Q: What does hybrid DFT (HSE06) give for Li2TlAlS4 in I-4?
A: The cell volume V is 346.1 Å³ and the number of atoms in the cell is 16.

Q: What does DFT (r2SCAN) give for trigonal V5W4 in P-3m1, No. 164?
A: The unit cell volume is 129.4 Å³ and the number of formula units Z is 1.

Q: What does r2SCAN+SOC give for VNbMoP3 in R3?
A: The unit cell volume (hexagonal axes) is 263.1 Å³ and the number of atoms in the cell is 18.

Q: What does DFT-PBE give for hexagonal TiCrB in P-62m, No. 189?
A: The cell volume is 99.37 Å³ and the number of atoms in the cell is 9.

Task: estimate the PW91 result for tetragonal NaScNb2O6 in P4/mmm, No. 123.
Answer: cell volume 126.5 Å³ and number of atoms in the cell 10

Q: What does PET-OMat-S (machine-learned potential) give for tetragonal MgLaZnIn2 in I-4m2, No. 119?
A: The cell volume V is 251.9 Å³ and the number of formula units Z is 2.

Q: What does DFT (r2SCAN) give for orthorhombic ZnPdP2O7 in Imma, No. 74?
A: The unit cell volume (Z = 4) is 484.4 Å³.

Q: What does DFT (LDA) give for Mn2Ir4HgGe in R-3m?
A: The unit-cell volume (hexagonal axes) is 337.6 Å³ and the number of atoms in the cell is 24.